DFT-PBE gives scheelite-type TlReO₄ a cell volume V (Z = 4) of 476.9 Å³.